Computed values

| formula | space group | method | cell volume V [Å³] | number of atoms in the cell |
|---|---|---|---|---|
| In4C | P-43m | r2SCAN meta-GGA | 113.4 | 5 |
| monoclinic ordered Ge0.5Sn0.5O | Cm, #8 | DFT (PBEsol) | 122.8 | 8 |